zinc blende InAs in F-43m, #216 | PBE+D3(BJ) | volume of the conventional unit cell 229.9 Å³ | number of formula units Z 4
orthorhombic UNi3Pt2 in Imm2, #44 | MACE-MPA-0 (machine-learned potential) | unit cell volume 183.9 Å³ | number of formula units Z 2 | volume per atom 15.33 Å³
Rh2O3(II)-type Ga2O3 | r2SCAN meta-GGA | unit cell volume (20 atoms) 187.6 Å³ | volume per atom 9.380 Å³
monoclinic Ag2HfSiO5 in P21/c, #14 | r2SCAN meta-GGA | unit cell volume (36 atoms) 455.0 Å³
FeNi4GaTe2 in R3m | r2SCAN meta-GGA | cell volume (hexagonal axes, Z = 3) 418.6 Å³ | volume per atom 17.44 Å³
trigonal IrRh2Al3 in P-3m1, #164 | MACE-MPA-0 (machine-learned potential) | unit cell volume 81.40 Å³ | number of formula units Z 1
trigonal Ga5AlAs6 in P31m, #157 | PET-OMat-S (machine-learned potential) | cell volume 285.1 Å³ | number of formula units Z 1
tetragonal Ag6InSb in I4/mmm, #139 | DFT (PBEsol) | unit-cell volume (16 atoms) 296.4 Å³
cubic FrRb2Sb in Fm-3m, #225 | r2SCAN+rVV10 | unit-cell volume (Z = 4) 701.1 Å³ | volume per atom 43.82 Å³
tetragonal LaMnCu2 in P4/mmm, #123 | DFT (PBEsol) (remark: not the ground state) | volume of the unit cell (Z = 1) 68.05 Å³ | volume per atom 17.01 Å³
cubic NiIrGa2 in Fm-3m, #225 | r2SCAN meta-GGA | unit cell volume 209.9 Å³ | number of atoms in the cell 16
orthorhombic Sr2VS4 in Pnn2, #34 | r2SCAN+rVV10 | unit-cell volume (28 atoms) 711.2 Å³
tetragonal TaRh2Ga in P4/mmm, #123 | PET-OMat-S (machine-learned potential) | cell volume V (Z = 1) 59.67 Å³
tetragonal IrAl2 in P4/mmm, #123 | r2SCAN meta-GGA | volume of the conventional unit cell (Z = 1) 50.78 Å³
tetragonal NaMn2InSe4 in I-42m, #121 | DFT (PBE) | unit cell volume 443.2 Å³ | number of formula units Z 2
CdAs2Te2 in C2221 | r2SCAN meta-GGA | conventional cell volume 671.2 Å³ | number of formula units Z 4 | volume per atom 33.56 Å³
orthorhombic GaAl2N3 in Imm2, #44 | MS2 | volume of the conventional unit cell (12 atoms) 127.6 Å³
CsKH2F4 in I422 | r2SCAN meta-GGA | volume of the unit cell 258.6 Å³ | number of formula units Z 2
rock salt HfC in Fm-3m, #225 | DFT (PBEsol) | cell volume V 97.95 Å³ | number of formula units Z 4
triclinic Cd8GaP15 in P1, #1 | r2SCANh | volume of the unit cell (Z = 1) 563.8 Å³ | volume per atom 23.49 Å³
rhombohedral InAl3BN5 in R3m, #160 | r2SCAN meta-GGA | unit cell volume (hexagonal axes) 315.0 Å³ | number of formula units Z 3
CsCl-type RuGa | PET-OMat-S (machine-learned potential) | volume of the unit cell 27.85 Å³ | number of atoms in the cell 2 | volume per atom 13.92 Å³
orthorhombic ZnVAlO4 in Imma, #74 | HISS | unit-cell volume (Z = 4) 278.1 Å³
monoclinic SrCoO2F in P21, #4 | r2SCAN+U | cell volume (20 atoms) 251.0 Å³
tetragonal La2CoPdN in P4/mmm, #123 | r2SCAN meta-GGA | unit cell volume 99.15 Å³ | number of formula units Z 1 | volume per atom 19.83 Å³
Ni2MnSe3 in P63/mmc | r2SCAN+rVV10 | unit cell volume 203.9 Å³ | number of formula units Z 2
rhombohedral K3Mn2O8 in R-3m, #166 | r2SCAN+U | unit cell volume (hexagonal axes) 600.6 Å³ | number of formula units Z 3
orthorhombic Mg5VRh6 in Cmmm, #65 | PET-MAD-S 1.6 (machine-learned potential) | unit cell volume 346.0 Å³ | number of formula units Z 2
monoclinic SnSi3C2Ge2 in Pm, #6 | DFT (PBEsol) | unit cell volume 123.9 Å³ | number of formula units Z 1
cubic AuCu2 in Fd-3m, #227 | PET-OMAD-S (machine-learned potential) | cell volume 314.6 Å³ | number of formula units Z 8
Nb2AlC MAX phase in P63/mmc, #194 | DFT (PBE) | unit cell volume (8 atoms) 117.2 Å³
rhombohedral Y2Ni2BiSb in R3m, #160 | DFT (PBEsol) | cell volume V (hexagonal axes) 380.5 Å³ | number of atoms in the cell 18 | volume per atom 21.14 Å³